{"compound": "Ti2CuSn", "space_group": "P4/mmm", "method": "PBEsol+DMFT", "linear specific heat coefficient γ [mJ/(mol K²)]": 15.136}
{"compound": "Mg4InGa3", "space_group": "P4/mmm", "method": "DFT (r2SCAN)", "formation energy relative to the convex hull [meV atom⁻¹]": 64, "E_coh [eV atom⁻¹]": 2.32, "DOS(EF) [per eV per atom]": 0.29, "Sommerfeld constant without mass enhancement [mJ/(mol K²)]": 5.52, "mass per unit volume [g/cm^3]": 4.41}
{"compound": "Nb3Ru3Ge2Si", "space_group": "P31m, trigonal", "method": "DFT (r2SCAN)", "formation energy relative to the convex hull [meV atom⁻¹]": 0.0, "E_coh [eV atom⁻¹]": 6.18, "DOS(EF) [per eV per atom]": 0.62, "Sommerfeld constant without mass enhancement [mJ/(mol K²)]": 13.05, "mass per unit volume [g/cm^3]": 9.19}
{"compound": "Fr3Cu2Cl8", "space_group": "C2/m, monoclinic", "method": "r2SCAN+rVV10", "formation energy relative to the convex hull [meV atom⁻¹]": 58, "DOS(EF) [per eV per atom]": 0.22, "Sommerfeld constant without mass enhancement [mJ/(mol K²)]": 6.8, "mass per unit volume [g/cm^3]": 4.37, "energy of formation including the spin-orbit interaction [eV atom⁻¹]": -1.434}
{"compound": "MgAuAs", "space_group": "P6_3mc, hexagonal", "method": "DFT (r2SCAN)", "formation energy relative to the convex hull [meV atom⁻¹]": 46, "E_coh [eV atom⁻¹]": 3.11, "DOS(EF) [per eV per atom]": 0.06, "Sommerfeld constant without mass enhancement [mJ/(mol K²)]": 0.39, "mass per unit volume [g/cm^3]": 7.35, "energy of formation including the spin-orbit interaction [eV atom⁻¹]": -0.446}
{"compound": "BaAgAu4", "space_group": "F-43m, cubic", "method": "DFT (r2SCAN)", "formation energy relative to the convex hull [meV atom⁻¹]": 82, "E_coh [eV atom⁻¹]": 3.48, "DOS(EF) [per eV per atom]": 0.47, "Sommerfeld constant without mass enhancement [mJ/(mol K²)]": 6.60, "mass per unit volume [g/cm^3]": 13.22, "energy of formation including the spin-orbit interaction [eV atom⁻¹]": -0.387}
{"compound": "CdI2-type VI2", "space_group": "P-3m1", "method": "r2SCAN+U+rVV10", "CV at 50 K [J/(mol K)]": 34.5, "CV at 100 K [J/(mol K)]": 57.3, "CV at 200 K [J/(mol K)]": 69.3, "CV at 298 K [J/(mol K)]": 72.3, "CV at 600 K [J/(mol K)]": 74.1, "CV at 1000 K [J/(mol K)]": 74.7, "measured": "heat capacity = 74.8 J/(mol K) (298.15 K)"}
{"compound": "ordered W0.5Mo0.5", "space_group": "Cmmm, orthorhombic", "method": "PET-OMAD-S (machine-learned potential)", "lowest q = 0 optical phonon frequency ν_opt (minus sign if imaginary) [cm^-1]": 151.8, "directionally averaged linear coefficient of thermal expansion (CTE) at 300 K [ppm/K]": 5.202, "average Grüneisen parameter at 300 K": 1.728, "Cp(300 K) [J/(mol K)]": 23.68, "S(298.15 K) [J/(mol K)]": 31.34}
{"compound": "InNiBi", "space_group": "F-43m", "method": "PBEsol+DMFT", "linear specific heat coefficient γ [mJ/(mol K²)]": 3.444}
{"compound": "Sr2Mg3Zn4Al", "space_group": "P-4m2, tetragonal", "method": "DFT (r2SCAN)", "formation energy relative to the convex hull [meV atom⁻¹]": 73, "E_coh [eV atom⁻¹]": 1.96, "DOS(EF) [per eV per atom]": 0.52, "Sommerfeld constant without mass enhancement [mJ/(mol K²)]": 12.3, "mass per unit volume [g/cm^3]": 3.84}
{"compound": "amorphous Sb19As12Te38Se31", "method": "r2SCAN+rVV10", "remark": "a learned potential made the glass", "phonon entropy Sph (T = 300 K) [k_B per atom]": 5.69, "zero-point energy [meV atom⁻¹]": 20.2}
{"compound": "CaInN", "space_group": "P4/nmm, tetragonal", "method": "DFT (r2SCAN)", "lowest q = 0 optical phonon frequency ν_opt (minus sign if imaginary) [cm^-1]": 103.6, "directionally averaged linear coefficient of thermal expansion (CTE) at 300 K [ppm/K]": 13.34, "α⊥c(300 K) [ppm/K]": 16.69, "linear thermal expansion coefficient parallel to the c axis at 300 K [ppm/K]": 6.626, "average Grüneisen parameter at 300 K": 1.522, "Cp(300 K) [J/(mol K)]": 67.29}
{"compound": "VZrPt2S8", "space_group": "P3m1", "method": "PBEsol+DMFT", "linear specific heat coefficient γ [mJ/(mol K²)]": 47.45}
{"compound": "Sc3GeN2", "space_group": "P-3m1", "method": "r2SCAN, harmonic", "upper bound over lower bound of the lowest forbidden phonon frequency range (DFT-r2SCAN, 1 if there is none)": 1.12, "ZPVE (r²SCAN) [meV atom⁻¹]": 58.5, "r2SCAN vibrational entropy at 298 K [J/(mol K)]": 125.4}
{"compound": "Ba6Pt2PI3", "space_group": "C2/m, monoclinic", "method": "r2SCAN+rVV10", "formation energy relative to the convex hull [meV atom⁻¹]": 33, "E_coh [eV atom⁻¹]": 4.20, "DOS(EF) [per eV per atom]": 0.66, "Sommerfeld constant without mass enhancement [mJ/(mol K²)]": 18.8, "mass per unit volume [g/cm^3]": 5.82, "energy of formation including the spin-orbit interaction [eV atom⁻¹]": -1.381}
{"compound": "V5FeIr4", "space_group": "P4/mmm, tetragonal", "method": "DFT (r2SCAN)", "formation energy relative to the convex hull [meV atom⁻¹]": 107, "E_coh [eV atom⁻¹]": 6.08, "DOS(EF) [per eV per atom]": 0.88, "Sommerfeld constant without mass enhancement [mJ/(mol K²)]": 20.7, "mass per unit volume [g/cm^3]": 13.4, "energy of formation including the spin-orbit interaction [eV atom⁻¹]": -0.431}
{"compound": "Mn5CrO12", "space_group": "C2/m, monoclinic", "method": "r2SCAN+U+rVV10", "S_vib(50 K) [J/(mol K)]": 11, "S_vib(100 K) [J/(mol K)]": 43, "S_vib(200 K) [J/(mol K)]": 140, "S_vib(298 K) [J/(mol K)]": 245, "S_vib(600 K) [J/(mol K)]": 499, "S_vib(1000 K) [J/(mol K)]": 715}
{"compound": "Ag2CuAlSe4", "space_group": "I-4, tetragonal", "method": "DFT (r2SCAN)", "formation energy relative to the convex hull [meV atom⁻¹]": 69, "E_coh [eV atom⁻¹]": 3.30, "DOS(EF) [per eV per atom]": 0.89, "Sommerfeld constant without mass enhancement [mJ/(mol K²)]": 16.80, "mass per unit volume [g/cm^3]": 5.43}
{"compound": "TiNb", "space_group": "Pm-3m, cubic", "method": "DFT (PBEsol)", "directionally averaged linear coefficient of thermal expansion (CTE) at 300 K [ppm/K]": 12.55, "average Grüneisen parameter at 300 K": 2.189, "Cp(300 K) [J/(mol K)]": 51.82, "S(298.15 K) [J/(mol K)]": 81.20}
{"compound": "Mg3Pd5", "space_group": "Cmmm, orthorhombic", "method": "DFT (r2SCAN)", "formation energy relative to the convex hull [meV atom⁻¹]": 0.0, "E_coh [eV atom⁻¹]": 3.83, "DOS(EF) [per eV per atom]": 0.29, "Sommerfeld constant without mass enhancement [mJ/(mol K²)]": 5.44, "mass per unit volume [g/cm^3]": 8.16}
{"compound": "NiPt2Zn", "space_group": "Cmmm, orthorhombic", "method": "DFT (r2SCAN)", "formation energy relative to the convex hull [meV atom⁻¹]": 6, "E_coh [eV atom⁻¹]": 4.75, "DOS(EF) [per eV per atom]": 0.56, "Sommerfeld constant without mass enhancement [mJ/(mol K²)]": 5.28, "mass per unit volume [g/cm^3]": 15.7, "energy of formation including the spin-orbit interaction [eV atom⁻¹]": -0.355}
{"compound": "Nb2CN", "space_group": "Imm2, orthorhombic", "method": "PBEsol+DMFT", "linear specific heat coefficient γ [mJ/(mol K²)]": 5.544}
{"compound": "Mn2PaO6", "space_group": "I4/mmm, tetragonal", "method": "r2SCAN+U", "formation energy relative to the convex hull [meV atom⁻¹]": 107, "DOS(EF) [per eV per atom]": 0.15, "Sommerfeld constant without mass enhancement [mJ/(mol K²)]": 3.15, "mass per unit volume [g/cm^3]": 7.53, "energy of formation including the spin-orbit interaction [eV atom⁻¹]": -2.615}
{"compound": "Co–Fe–Nb–P glass (48 at.% Co, 30 at.% Fe, 11 at.% Nb and 11 at.% P)", "method": "DFT (r2SCAN)", "remark": "a learned potential made the glass", "phonon entropy Sph (T = 300 K) [k_B per atom]": 3.56, "zero-point energy [meV atom⁻¹]": 37.4}
{"compound": "ordered Ba0.2Sr0.8Te", "space_group": "I4/mmm, tetragonal", "method": "r2SCAN+rVV10", "CV at 50 K [J/(mol K)]": 28.4, "CV at 100 K [J/(mol K)]": 42.6, "CV at 200 K [J/(mol K)]": 47.8, "CV at 298 K [J/(mol K)]": 49.0, "CV at 600 K [J/(mol K)]": 49.6, "CV at 1000 K [J/(mol K)]": 49.8}
{"compound": "langasite-type BTGS (Ba3Ga3TaSi2O14)", "method": "DFT (r2SCAN)", "S_vib(50 K) [J/(mol K)]": 41, "S_vib(100 K) [J/(mol K)]": 140, "S_vib(200 K) [J/(mol K)]": 327, "S_vib(298 K) [J/(mol K)]": 478, "S_vib(600 K) [J/(mol K)]": 812, "S_vib(1000 K) [J/(mol K)]": 1088}
{"compound": "ordered Mg0.5Zn0.5", "space_group": "Pmma, orthorhombic", "method": "DFT (r2SCAN)", "formation energy relative to the convex hull [meV atom⁻¹]": 46, "E_coh [eV atom⁻¹]": 1.67, "DOS(EF) [per eV per atom]": 0.27, "Sommerfeld constant without mass enhancement [mJ/(mol K²)]": 0.63, "mass per unit volume [g/cm^3]": 4.31}
{"compound": "MgZrIrNi", "space_group": "F-43m, cubic", "method": "PBEsol+DMFT", "linear specific heat coefficient γ [mJ/(mol K²)]": 6.472}
{"compound": "Li2Fe3SnO8", "space_group": "Cc, monoclinic", "method": "r2SCAN+U", "S_vib(50 K) [J/(mol K)]": 8, "S_vib(100 K) [J/(mol K)]": 42, "S_vib(200 K) [J/(mol K)]": 137, "S_vib(298 K) [J/(mol K)]": 231, "S_vib(600 K) [J/(mol K)]": 440, "S_vib(1000 K) [J/(mol K)]": 609}
{"compound": "calcium gallate (CaGa2O4)", "space_group": "P2_1/c, monoclinic", "method": "DFT (r2SCAN)", "CV at 50 K [J/(mol K)]": 22.4, "CV at 100 K [J/(mol K)]": 58.8, "CV at 200 K [J/(mol K)]": 106.4, "CV at 298 K [J/(mol K)]": 132.3, "CV at 600 K [J/(mol K)]": 161.0, "CV at 1000 K [J/(mol K)]": 169.4}
{"compound": "La2CuPdO6", "space_group": "P2_1/c, monoclinic", "method": "DFT (r2SCAN)", "formation energy relative to the convex hull [meV atom⁻¹]": 0.0, "E_coh [eV atom⁻¹]": 5.52, "DOS(EF) [per eV per atom]": 0.21, "Sommerfeld constant without mass enhancement [mJ/(mol K²)]": 5.0, "mass per unit volume [g/cm^3]": 7.34}
{"compound": "RuPdP", "space_group": "F-43m", "method": "PBEsol+DMFT", "linear specific heat coefficient γ [mJ/(mol K²)]": 3.210}